DFT results

- rhombohedral BiSnSbTe4 (R3m, #160): rev-vdW-DF2 volume of the unit cell (hexagonal axes) 701.3 Å³, number of atoms in the cell 21, volume per atom 33.39 Å³
- Pd2Cd3 (P-3m1): LAK volume of the unit cell (5 atoms) 108.8 Å³
- Ti2Ta2Mo (P-1): MACE-MPA-0 (machine-learned potential) volume of the unit cell (Z = 1) 86.17 Å³
- Sb2Se2S (Pnma): r2SCAN+rVV10 volume of the unit cell (20 atoms) 539.4 Å³, volume per atom 26.97 Å³
- Al3BP3Sb (P3m1): DFT (PBEsol) volume of the unit cell (8 atoms) 159.8 Å³
- rhombohedral In2Ga2Al3P7 (indium gallium aluminum phosphide) (R3m, #160): r2SCAN meta-GGA volume of the unit cell (hexagonal axes, Z = 3) 917.6 Å³, volume per atom 21.85 Å³
- monoclinic MoNbTi2Zr4Si8 (Cm, #8): PET-MAD-S 1.6 (machine-learned potential) volume of the unit cell 515.3 Å³, number of atoms in the cell 32
- orthorhombic Ba3ScCO3F7 (Cmcm, #63): r2SCAN+rVV10 volume of the unit cell 905.4 Å³, number of formula units Z 4